Simulation summary

C2/m Pt3Si(10-1) on Im-3m W(110) was studied in r²SCAN+rVV10, where its work of separation (WoS) equals 4.51 J/m2, its shortest distance across the interface equals 2.58 Å and its Φ(Pt$_{3}$Si) − Φ(W) equals 0.161 eV.
Holes in TiBaSi$_{3}$O$_{9}$ (space group P$\bar{6}$c2) was studied in r²SCAN + spin-orbit coupling, where its maximum S²σ/τ at 300 K equals 13 ×10¹⁰ W/(m K² s), its maximum S²σ/τ at 600 K equals 26 ×10¹⁰ W/(m K² s) and its maximum S²σ/τ at 900 K equals 31 ×10¹⁰ W/(m K² s).
Bi$_{4}$Ni$_{4}$ZrHf$_{2}$ (space group I$\bar{4}$2m) was studied in r2SCAN, where its rms atomic displacement of hafnium per Cartesian direction at 0 K equals 0.030 Å, its rms atomic displacement of zirconium per Cartesian direction at 0 K equals 0.035 Å, its rms atomic displacement of nickel per Cartesian direction at 0 K equals 0.041 Å and its rms atomic displacement of bismuth per Cartesian direction at 0 K equals 0.030 Å.
TcLi$_{2}$Br$_{6}$ (space group R$\bar{3}$) was studied in r²SCAN+rVV10, where its monolayer thickness between outermost atomic centers equals 2.95 Å, its strain ε of the layer when freed from the bulk equals 0.0 %, its interlayer d-spacing of the bulk equals 6.11 Å and its shortest interlayer contact equals 3.80 Å.
Within r2SCAN, hafnium disulfide (HfS$_{2}$) (space group P2$_{1}$/m) (for T = 300 K) is found to have a κ$_{lat}$ of 9.1 W/mK, an isotopically pure lattice thermal conductivity of 9.2 W/mK, a phonon thermal conductivity for a grain size of 100 nm of 5.2 W/mK, a lattice thermal diffusivity α$_{L}$ of 4.9 mm²/s, a heat capacity at constant volume (C$_{v}$) of 1.86 MJ/(m³ K) and a heat-capacity-weighted anharmonic linewidth-to-frequency ratio in percent of 1.2.
EuSnS2 (space group P21/c) was studied in r²SCAN+rVV10, where its ΔH$_{f}$ equals -1.5 eV/atom.
A nitrogen vacancy in LiNaB$_{2}$N$_{2}$H$_{10}$ (space group P$\bar{1}$) (2i, frac. coords. 0.11 0.76 0.14, atomic μ fixed by the host's decomposition phases) was studied in r²SCAN with HSE06 band edges, where its energy of formation for net charge +1 with the electron chemical potential at the VBM equals -1.75 eV, its energy of formation for net charge 0 with the electron chemical potential at the VBM equals 2.13 eV and its energy of formation for net charge -1 with the electron chemical potential at the VBM equals 5.24 eV.
praseodymium oxysulfide (Pr$_{2}$O$_{2}$S) (space group I4/mmm) was studied in Boltzmann equation in r²SCAN+rVV10, where its wave-like tunneling fraction of the lattice thermal conductivity at 300 K from the Boltzmann transport equation with r2SCAN equals 3.00 %, its κ$_{L}$,max/κ$_{L}$,min at 300 K (r2SCAN, BTE) equals 2.94, its lattice thermal conductivity along the least conductive direction at 300 K (BTE, r2SCAN) equals 2.97 W/mK, its mean relative phonon linewidth at 300 K (BTE, r2SCAN) equals 2.50 % and its mean phonon thermal conductivity κ$_{ph}$ at 300 K calculated using r2SCAN with van der Waals corrections equals 6.8 W/mK.
Within r2SCAN, ordered Sr$_{2.5}$Ca$_{0.5}$Mg$_{2}$ (space group P4/mmm) is found to have a mean atomic volume of 39 Å^3/atom.
Cr$_{2}$KCs$_{2}$Cl$_{7}$ (space group I4/mmm) was studied in HSE06, where its theoretical minimum vertical gap between the valence and conduction bands equals 1.03 eV.
Within r²SCAN+U, CaMn$_{3}$P$_{4}$O$_{14}$ (space group P2$_{1}$/c) is found to have a G of 42.6 GPa, an elastic modulus of 111 GPa, a Poisson ratio of 0.30, a crystal density of 3.51 g/cm3, a B of 89.5 GPa and a universal anisotropy index A^U of 0.29.
Within r2SCAN, InPt$_{2}$Ti$_{2}$ (space group P4$_{2}$/mnm) is found to have a bulk modulus B of 172 GPa.
Within r2SCAN, cobalt-phosphorus glass (82 at.% Co and 18 at.% P) (remark: a learned potential made the glass) is found to have a mass per unit volume of 8.227 g/cm3, a ⟨CN⟩ of 12.22, a mean bond length ⟨d⟩ of 2.485 Å and a formation energy of -0.079 eV/atom.
Within r2SCAN, PtRuNiNb (space group Pmmm) is found to have a Nb-4d N(E$_{F}$) per eV per Nb atom of 0.18, a Ni-3d N(E$_{F}$) per eV per Ni atom of 0.48, a Ru-4d N(E$_{F}$) per eV per Ru atom of 0.49 and a Pt-5d N(E$_{F}$) per eV per Pt atom of 0.23.
Within r2SCAN, Ag$_{6}$Zr$_{2}$Sc (space group R$\bar{3}$m) is found to have a ρλ product along the least favorable axis of 15.4 ×10⁻¹⁶ Ω m².
Within HSE06, AlNbO4 (space group C2/m) is found to have a theoretical minimum vertical gap between the valence and conduction bands of 4.70 eV and a theoretical band gap in the presence of spin-orbit coupling of 4.50 eV.
Hg4OF6 (space group P63mc) was studied in HSE06, where its theoretical E$_{g}$ equals 1.8 eV.
Mn$_{4}$Ca$_{5}$O$_{9}$ (space group Cm) was studied in r²SCAN+U, where its bulk modulus B equals 131 GPa.
Ga$_{5}$P$_{2}$As$_{2}$Sb (space group Imm2) was studied in mTASK, where its theoretical smallest direct gap equals 1.365 eV.
Within r2SCAN, TaLa$_{2}$NaO$_{6}$ (space group P2$_{1}$/c) is found to have a ∂E$_{g}$/∂p of 2.4 meV/GPa, a theoretical ∂E$_{g}$/∂(ln V) of -0.26 eV, a theoretical volume deformation potential of the minimum direct band gap of 0.04 eV and a B of 108 GPa.
Within r2SCAN, Au2CuAl (space group I-4m2) is found to have an unscreened free-carrier plasma energy ħω_p of 6.78 eV, a smallest principal Drude plasma energy ħω_p of 5.67 eV, a lowest-energy plasmon of 14.11 eV, a plasmonic quality factor −ε$_{1}$/ε$_{2}$ at 633 nm of 0.71, an α$_{s}$ (opaque sample) of 30 % and a luminous transmittance T$_{lum}$ for a 10 nm thin film of 26 %.
Within r²SCAN+rVV10, YHf3S6 (space group I41/amd) is found to have a crystal density of 6.40 g/cm3, a cohesive energy of 6.17 eV/atom and a total density of states (TDOS) at E$_{F}$ of 0.33 per eV per atom.
Experiment gives AlN (wurtzite, P63mc) a thermal conductivity of 2.5 W/(cm K) (single crystal, 300 K) and a thermal conductivity of 180 W/(m K) (ceramic). 4H-aluminum nitride (for T = 300 K) was studied in r2SCAN, where its κ$_{ph}$ ∥ a equals 260 W/mK, its κ$_{L}$ along b equals 260 W/mK and its κ$_{L}$ along c equals 200 W/mK.
Electrons in cesium tetrachloroaluminate (CsAlCl$_{4}$) (space group Pnma) was studied in r²SCAN + spin-orbit coupling, where its thermopower S with 1e+18 carriers/cm³ at 300 K equals -386 uV/K, its thermopower S with 1e+19 carriers/cm³ at 300 K equals -197 uV/K and its thermopower S with 1e+20 carriers/cm³ at 300 K equals -60 uV/K.
Within HSE06, C on Si's site next to a vacancy of Si in β-Si3N4 (space group P63/m) (remark: C_Si–v_Si(+1) can rearrange into a lower defect; the host may rearrange around C_Si–v_Si(+1); C_Si–v_Si can rearrange into a lower defect) is found to have a (1+/0) donor level above the valence band of 0.86 eV and a (1+/0) donor level below the conduction band of 4.92 eV.
Within r²SCAN+rVV10, CaYBiSe4 (space group P2/m) is found to have a ΔE$_{hull}$ of 26 meV/atom, a cohesive energy of 4.43 eV/atom, a crystal density of 5.47 g/cm3 and a DFT+SOC formation energy of -1.537 eV/atom.
Electrons in strontium diselenite (SrSe$_{2}$O$_{5}$) (space group P$\bar{1}$) was studied in HSE06 + spin-orbit coupling, where its thermopower S with 1e+18 carriers/cm³ at 300 K equals -632 uV/K, its thermopower S with 1e+19 carriers/cm³ at 300 K equals -434 uV/K, its thermopower S with 1e+20 carriers/cm³ at 300 K equals -238 uV/K and its thermopower S with 1e+21 carriers/cm³ at 300 K equals -61 uV/K.
Within r²SCAN+rVV10, B$_{19}$Si$_{19}$O$_{52.7}$N$_{9.3}$ glass (remark: a learned potential made the glass; the cells have voids) is found to have a phonon heat capacity C$_{v}$(100 K) in the harmonic approximation of 0.282 kJ/(kg K), a phonon heat capacity C$_{v}$(150 K) in the harmonic approximation of 0.435 kJ/(kg K), a phonon heat capacity C$_{v}$(200 K) in the harmonic approximation of 0.571 kJ/(kg K), a phonon heat capacity C$_{v}$(250 K) in the harmonic approximation of 0.690 kJ/(kg K), a phonon heat capacity C$_{v}$(300 K) in the harmonic approximation of 0.793 kJ/(kg K) and a phonon heat capacity C$_{v}$(400 K) in the harmonic approximation of 0.958 kJ/(kg K).
Within HSE06, tripod kagome Mg$_{2}$Gd$_{3}$Sb$_{3}$O$_{14}$ is found to have a theoretical E$_{g}$ of 4.6 eV.
Within r2SCAN, V$_{2}$InYO$_{8}$ (space group I$\bar{4}$m2) is found to have an electron effective mass m$_{n}$* (density of states) of 2.2 m₀, an effective density of states in the conduction band at 300 K of 8.2e+19 cm⁻³, a ΔE to next CB of 0.37 eV, a hole effective mass of 4.2 m₀, an effective hole mass for density of states calculations of 4.6 m₀ and an effective density of states in the valence band at 300 K of 2.5e+20 cm⁻³.
amorphous NbTaO$_{5}$ in contact with 4H-SiC was studied in r²SCAN with hybrid band edges (remark: a learned potential made the glass), where its hole barrier height equals 1.90 eV.
Within r²SCAN+rVV10 shifted to the HSE06 gap, C$_{15}$H$_{23}$AlSi (space group P$\bar{1}$) is found to have a long-wavelength refractive index of 1.74, a high-frequency dielectric constant ε$_{∞}$ of 3.04, a refractive index at 589 nm of 1.80, a long-wavelength birefringence of 0.229, a Δn at 589 nm of 0.277 and an Abbe number V$_{d}$ of 17.